Simulation summary

When AlCr2B2 in P4/mbm is calculated with r2SCAN, the real part of the dielectric constant at a wavelength of 633 nm is 8.9 and the imaginary part of the dielectric constant at a wavelength of 633 nm is 33.
When the (11-1) surface of Cu2Ga2Te3S in C2 (ending in GaTe over Te and, on the other side, ending in CuGaTeS over Cu) is calculated with r2SCAN+rVV10, the avg. surface energy γs is 0.51 J m-2 and the average isotropic surface stress (positive = tensile) is 0.5 N/m.
We ran MACE-MPA-0 (machine-learned potential) on Sr2CdO2ClBr in I4mm and found that its isotropic shear modulus μ (Hill approximation) is 22.20 GPa, its Young's modulus (Voigt–Reuss–Hill average) is 57.59 GPa, its elastic constant C11 is 108.2 GPa, its elastic constant C12 is 52.16 GPa, its elastic constant C13 is 21.78 GPa and its elastic constant C33 is 55.09 GPa.
We ran r2SCAN+rVV10 with HSE06 band edges on an orthorhombic PdSe2 (001)/hexagonal LaBr3 (10-11) junction and found that its valence band lineup (PdSe2 measured from LaBr3) is 2.50 eV.
We ran r2SCAN + spin-orbit coupling on Cr2AsTe6 in P-31m and found that its magnetocrystalline anisotropy energy per unit volume is 2.14 MJ/m³ and its magnetic anisotropy energy (MAE) is 1.6 meV per magnetic atom.
We ran r2SCAN+rVV10 on SnPd3Te in Pmmn and found that its plasma energy ħω_p is 4.52 eV, its rms electron group velocity at EF is 5.93 ×10⁵ m/s, its electrical resistivity times electron MFP is 16.7 ×10⁻¹⁶ Ω m², its minimum plasma energy ħω_p is 1.97 eV, its largest intraband plasma frequency is 5.39 eV and its figure of merit ρλ along the optimal transport axis is 11.8 ×10⁻¹⁶ Ω m².
When PtYP in P63/mmc is calculated with r2SCAN, the ⟨V_Bader⟩(Y) is 14.4 Å^3, the ⟨V_Bader⟩(Pt) is 23.3 Å^3 and the ⟨V_Bader⟩(P) is 19.3 Å^3.
When Rb3TeO4F in P-43m is calculated with r2SCAN, the elastic modulus c11 is 36.8 GPa, the elastic modulus c12 is 22.8 GPa and the elastic modulus c44 is 14.8 GPa.
When InNiMg3 in Pmma is calculated with r2SCAN, the imaginary dielectric function ε2 (interband only) at 0.5 eV is 120, the imaginary dielectric function ε2 (interband only) at 0.75 eV is 77, the imaginary dielectric function ε2 (interband only) at 1 eV is 51, the imaginary dielectric function ε2 (interband only) at 1.25 eV is 34, the imaginary dielectric function ε2 (interband only) at 1.5 eV is 26 and the imaginary dielectric function ε2 (interband only) at 2 eV is 24.
When ZnPb4Se3Te2 in R-3m is calculated with PBEsol (remark: doubtful: the gap is so narrow that the bands may be crossed or inverted), the calculated Eg^dir is 0.310 eV.
When SiC (110) (F-43m)/rhombohedral B6As (10-11) is calculated with r2SCAN+rVV10, the shortest distance across the interface is 1.69 Å and the dipole potential step across the interface is -0.509 eV.
We ran LDA on ScZnSe2 in R-3m and found that its calculated energy gap is 0.00 eV.
We ran r2SCAN + spin-orbit coupling on electron transport in SnSr2Te2S2 in P21/m (remark: The undoped crystal's own electrons and holes change the coefficient by 10 μV/K or more up to 10¹⁸ per cm³ at 600 K and up to 10¹⁹ at 900 K, and the second set's often at heavier doping and lower temperature too. Those values hang on the gap, and on giving electrons and holes the same relaxation time. r2SCAN usually makes a gap too narrow. HSE06 gives these bands a gap of 0.87 eV) and found that its S (600 K, doping 1e+18 cm⁻³) is -490 uV/K, its S (600 K, doping 1e+19 cm⁻³) is -324 uV/K, its S (600 K, doping 1e+20 cm⁻³) is -147 uV/K and its S (600 K, doping 1e+21 cm⁻³) is -54 uV/K.
When In on Cd's site in CdSO4·H2O in P21/c (in the growth that favours it most) is calculated with r2SCAN with HSE06 band edges, the E_f(q = +1, EF = E_VBM) is -2.55 eV, the E_f(q = 0, EF = E_VBM) is 1.88 eV and the E_f(q = -1, EF = E_VBM) is 6.00 eV.
We ran r2SCAN+rVV10 and r2SCAN on Al2ZnTe3Se in P1 (remark: signs depend on the cell's orientation) and found that its piezo constant e21 is -0.01 C/m², its piezo constant e22 is -0.03 C/m², its piezo constant e23 is -0.03 C/m², its piezo constant e24 is 0.00 C/m², its piezo constant e25 is 0.06 C/m² and its piezo constant e26 is 0.01 C/m².
We ran r2SCAN on Ca2BaP2 in P-3m1 (uniaxial strain ∥ [11-20]: +3%) and found that its calculated energy gap is 1.75 eV.
When Al3Sr in P63/mmc is calculated with r2SCAN, the bulk modulus B0 is 56 GPa.
When the 121Sb Mössbauer spectrum of NiSbF5 in P-1 is calculated with r2SCAN, the isomer shift at Sb nuclei (InSb standard) is -7.27 mm/s, the e²qQ for Sb is 11.15 mm/s, the EFG Vzz (Sb) is -25.4 ×10²¹ V/m² and the electric field gradient asymmetry η at the antimony nucleus is 0.64.
When MgEr2Ge2 in P4/mbm is calculated with r2SCAN, the heat of formation is -0.86 eV per atom.
We ran r2SCAN on Ni3Ba2Ge2 in Pmma and found that its σ_abs/V for a small spherical nanoparticle in water at λ = 400–700 nm is 24 μm²/μm³ and its σ_abs/V for a small spherical nanoparticle in water at λ = 700–1350 nm is 6.1 μm²/μm³.
When KTlAgCl6 in C2 is calculated with r2SCAN+rVV10, the hole eff. mass (b direction) is 5.0 m₀, the hole effective mass at 10° from the c* axis is 33 m₀ and the effective mass of holes at 10° to the a-axis is 43 m₀.
When HfSnO4 in Cmmm (-1.5% biaxial strain in the (100) plane) is calculated with r2SCAN, the lattice strain Δd/d0 of the (100) planes is 0.657 %.
We ran r2SCAN on Ca4CN4 in Pnma and found that its heat capacity per unit mass at constant volume and 298 K is 0.763 J/g·K.
When the (1 0 0) face of Al12Mn in Im-3 (top layer 4 Al, then MnAl4) is calculated with r2SCAN, the E_surf is 1.21 J m-2.
When Ta2InTe4 in Imm2 is calculated with r2SCAN+rVV10, the EFG Vzz (In) is -1.50 ×10²¹ V/m², the electric field gradient asymmetry η at the indium nucleus is 0.57, the In quadrupolar coupling constant CQ (absolute value) is 27.9 MHz, the highest NQR transition frequency for In is 4.53 MHz, the EFG Vzz (Ta) is -14.2 ×10²¹ V/m² and the electric field gradient asymmetry η at the tantalum nucleus is 0.04.
We ran r2SCAN shifted to the HSE06 gap on Ra4CaCu2O9C in Amm2 and found that its static refractive index n(0) is 1.95, its ε_inf is 3.81, its index of refraction at 589 nm is 2.03, its optical birefringence (λ → ∞) is 0.099, its Δn at 589 nm is 0.146 and its photon energy hν at the 1 per micron onset of direct absorption is 2.32 eV.
When RaAlBO3F2 in P-62c is calculated with r2SCAN, the EFG Vzz (Ra) is -1.14 ×10²¹ V/m², the electric field gradient asymmetry η at the radium nucleus is 0.00, the EFG Vzz (Al) is 1.65 ×10²¹ V/m², the electric field gradient asymmetry η at the aluminum nucleus is 0.00, the Al quadrupolar coupling constant CQ (absolute value) is 5.84 MHz and the highest NQR transition frequency for Al is 1.75 MHz.
When hexahydroborite (Ca[B(OH)4]2·2H2O) is calculated with r2SCAN+rVV10, the shear modulus is 19.9 GPa, the Young's modulus is 51.1 GPa, the Poisson ratio (ν) is 0.28, the mass per unit volume is 2.00 g/cc, the bulk modulus −V(∂P/∂V) is 38.2 GPa and the universal anisotropic index is 1.2. Experiment gives Ca[B(OH)4]2·2H2O (P2/c) a density of 1.88 g/cm³ (hexahydroborite).
We ran r2SCAN on Cu5As in Cmme and found that its σ_abs/V for a small spherical nanoparticle in water at λ = 400–700 nm is 17 μm²/μm³ and its σ_abs/V for a small spherical nanoparticle in water at λ = 700–1350 nm is 3.3 μm²/μm³.
When Sb3SeS3 in P-1 is calculated with r2SCAN + spin-orbit coupling (remark: The undoped crystal's own electrons and holes change the coefficient by 10 μV/K or more up to 10²¹ per cm³ at 300 K, up to 10²¹ at 600 K and up to 10²¹ at 900 K, and the second set's often at heavier doping and lower temperature too. Those values, of which some even have their sign reversed, hang on the overlap, and on giving electrons and holes the same relaxation time. r2SCAN can close a real gap. HSE06 gives these bands no gap), the undoped electrical conductivity over relaxation time at 300 K is 130 ×10¹⁸ per Ω m s, the undoped electrical conductivity over relaxation time at 600 K is 130 ×10¹⁸ per Ω m s and the undoped electrical conductivity over relaxation time at 900 K is 120 ×10¹⁸ per Ω m s.
We ran r2SCAN on Cu5PtPd4 in P4/mmm and found that its plasma energy ħω_p is 5.60 eV, its rms electron group velocity at EF is 4.71 ×10⁵ m/s, its electrical resistivity times electron MFP is 9.77 ×10⁻¹⁶ Ω m², its minimum plasma energy ħω_p is 5.25 eV, its largest intraband plasma frequency is 5.76 eV and its figure of merit ρλ along the optimal transport axis is 9.17 ×10⁻¹⁶ Ω m².
We ran r2SCAN on RbHSO4 in P21/c and found that its EFG Vzz (Rb) is 1.04 ×10²¹ V/m², its electric field gradient asymmetry η at the rubidium nucleus is 0.76, its Rb quadrupolar coupling constant CQ (absolute value) is 3.36 MHz, its highest NQR transition frequency for Rb is 1.84 MHz, its EFG Vzz (H) is 2.52 ×10²¹ V/m² and its electric field gradient asymmetry η at the hydrogen nucleus is 0.15.